{"compound": "tetragonal La2Pd2Sn(101) surface", "space_group": "No. 127", "system": "12.2 Å thick", "method": "r2SCAN meta-GGA", "mean nearest-neighbor separation [Å]": 2.867, "slab thickness d between the centres of the outermost atoms [Å]": 11.42, "shortest interatomic distance d_min [Å]": 2.696}
{"compound": "monoclinic Na2Sb2(C2O4)F6", "space_group": "No. 15", "method": "HSE06 hybrid DFT", "computed minimum direct band gap [eV]": 4.73, "computed energy gap including spin-orbit interaction [eV]": 4.63, "computed spin-orbit-corrected direct band-gap energy [eV]": 4.73}